Calculated properties

Calculations on ZnAu<sub>5</sub>Sr (I-4m2, #119) with r2SCAN (remark: doubtful: two programs disagree under PBEsol) yield a refractive index n (λ = 193 nm) of 1.250.